According to PET-MAD-S 1.6 (machine-learned potential), Nb3Mo3PtAl (Pmm2) has a cell volume (Z = 1) of 130.4 Å³ and a volume per atom of 16.30 Å³.